Computed values

Ag3 Cu5 in I4/mmm
functional: GGA-PBEsol
cell volume (Z = 2): 214.9 Å³

Li2 Rb1 Te2 Tl1 in P4mm
functional: vdW-DF
cell volume (Z = 1): 199.8 Å³

rock-salt CsCl in Fm-3m
functional: PET-OMat-S (machine-learned potential)
cell volume: 355.1 Å³
number of atoms in the cell: 8

Er1 K1 O2 in R-3m
functional: r²SCAN
cell volume (hexagonal axes): 189.5 Å³
number of formula units Z: 3

Ge4 Si5 Sn3 in P31m
functional: MACE-MPA-0 (machine-learned potential)
cell volume: 298.8 Å³
number of formula units Z: 1
volume per atom: 24.90 Å³

Mo2 N5 Y1 in Pnma
functional: r²SCAN
cell volume: 449.9 Å³
number of formula units Z: 4

C1 Si1 Zr2 in R-3m
functional: PET-OMAD-S (machine-learned potential)
cell volume (hexagonal axes): 189.1 Å³
number of formula units Z: 3

Ho2Pt in Pnma
functional: r²SCAN
cell volume (Z = 4): 291.0 Å³